| Formula | Symmetry | Case | Theory | Result |
|---|---|---|---|---|
| Au₄InSnSb₂ (gold indium tin antimonide) | I4/mmm, #139 | 119Sn nuclear gamma resonance (NGR) spectrum | DFT-r2SCAN | tin isomer shift referenced to SnO₂ or CaSnO₃ 2.42 mm/s; Mössbauer quadrupole splitting of tin -0.78 mm/s; electric field gradient Vzz at Sn 9.44 ×10²¹ V/m²; η of the EFG at Sn 0.00 |
| SrCrF₄ (strontium chromium fluoride) | I4/mcm, #140 | - | DFT-HSE06 | calculated band-gap energy 4.3 eV |
| Mn-Pt-In compound Mn₂Pt₉In | P4/mmm, #123 | - | DFT-r2SCAN | first-neighbor distance r(Mn–Pt) 2.75 angstrom; minimum Pt–Pt interatomic distance 2.75 angstrom; first-neighbor distance r(Pt–In) 2.79 angstrom |
| Hf₅O₂N₅ | C2/m, #12 | - | DFT-r2SCAN | electric field gradient Vzz at O -2.46 ×10²¹ V/m²; η of the EFG at O 0.62; magnitude of the O quadrupole coupling constant 1.52 MHz; highest NQR transition frequency for O 0.429 MHz |